Computed values

Formula, Symmetry, Functional, Result
H-phase AlTi₂N, -, PBEsol, phonon-limited resistivity at 300 K along the best direction 16.29 μΩ cm; ratio of the highest to the lowest resistivity by direction 1.36; phonon-limited resistivity at 77 K by Ziman's formula 0.98 μΩ cm; rise of the phonon-limited resistivity with temperature at 300 K 0.456 % per K; Drude lifetime of the electrons at 300 K 19.3 fs; plasma energy in PBEsol 3.77 eV
Ta₅SeS, #107, PBEsol, phonon-limited resistivity at 300 K along the best direction 23.24 μΩ cm; ratio of the highest to the lowest resistivity by direction 2.46; phonon-limited resistivity at 77 K by Ziman's formula 5.03 μΩ cm; rise of the phonon-limited resistivity with temperature at 300 K 0.357 % per K; Drude lifetime of the electrons at 300 K 12.9 fs; plasma energy in PBEsol 3.62 eV
AlFe₂, #164, PBEsol, phonon-limited resistivity at 300 K along the best direction 7.26 μΩ cm; mean spin polarisation of a current that phonons alone scatter 66 %; size of the mean spin polarisation of a current that phonons alone scatter 66 %; largest spin polarisation along any direction of a current that phonons alone scatter 72 %